Computed values

Compound & Space group & Theory & Result \\
\hline
AlBr2Cl & Amm2 & r2SCAN+rVV10 & mean Bader charge (Al) 2.41 e; mean Bader charge (Br) -0.78 e; mean Bader charge (Cl) -0.84 e \\
IrRu$_5$W$_2$ & Amm2 & r2SCAN meta-GGA & mean Bader charge (W) 0.98 e; mean Bader charge (Ru) -0.24 e; mean Bader charge (Ir) -0.78 e \\